First-principles data

* MnAl in Cmcm: PET-OMat-S (machine-learned potential) lowest zone-center optical phonon frequency (negative if imaginary) 79.95 cm-1
* hexacelsian (barium aluminum silicate) in P$\bar{3}$, #147: rigid-ion Morse (force field) lowest zone-center optical phonon frequency (negative if imaginary) 113.6 cm-1
* C6N6O3 in P63/m, at 1 GPa: rVV10 lowest zone-center optical phonon frequency (negative if imaginary) 69.60 cm-1
* Ga$_4$PAsSb$_2$ in Pmm2, #25, ε_[010] = +0.75%, uniaxial: GGA-PBEsol lowest zone-center optical phonon frequency (negative if imaginary) 54.08 cm-1